* Ti4WIr3 (space group I4/mmm, no. 139): r2SCAN optical dielectric constant (real part, 633 nm) 18, imaginary part of the relative permittivity at 633 nm 46
* HoMoB4 (space group Pbam, no. 55), for T = 600 K: r2SCAN intragrain lattice thermal conductivity along a for a grain size of 100 nm 6.7 W/(m K), lattice contribution to the thermal conductivity along b within one grain of size 100 nm 5.9 W/(m K), single-grain lattice thermal conductivity κl (c axis, 100 nm grain) 7.0 W/(m K)
* Mg3Cu3S4Te2 (space group P3m1, no. 156), P = 2 GPa: r2SCAN softest optical mode frequency at q = 0 (negative if unstable) 10.36 cm⁻¹
* LaAsO3 (space group R-3m): r2SCAN+rVV10 energy offset between the first and second valence bands 0.01 eV
* Sc4Nb2C3Bi3 (space group C2/c, no. 15): r2SCAN Bader partial charge averaged over Sc sites 1.58 e, Bader partial charge averaged over Nb sites 1.29 e, Bader partial charge averaged over C sites -2.11 e, Bader partial charge averaged over Bi sites -0.85 e
* Ag8Zn2In (space group C2/m, no. 12): r2SCAN zz component of the Zn electric-field-gradient tensor in its principal axis system -1.08 ×10²¹ V/m², zinc electric field gradient (EFG) asymmetry parameter 0.65, Zn quadrupolar coupling constant CQ (absolute value) 3.19 MHz, position of the highest-frequency peak in the zinc NQR spectrum 0.895 MHz, zz component of the In electric-field-gradient tensor in its principal axis system -3.36 ×10²¹ V/m², indium electric field gradient (EFG) asymmetry parameter 0.51
* TiNbO4 (space group I-4m2, no. 119), [100]–[001] shear strain: +2.25%: r2SCAN ⟨dNN⟩ 1.978 Å, shortest O nearest-neighbour distance 1.961 Å, distance from O to its farthest first-shell neighbor 2.041 Å
* Ti4ON3 (space group Pm-3m): r2SCAN F_vib including zero-point energy at 50 K 67 meV per atom, F_vib including zero-point energy at 100 K 66 meV per atom, F_vib including zero-point energy at 200 K 59 meV per atom, F_vib including zero-point energy at 298 K 45 meV per atom, F_vib including zero-point energy at 600 K -36 meV per atom, F_vib including zero-point energy at 1000 K -198 meV per atom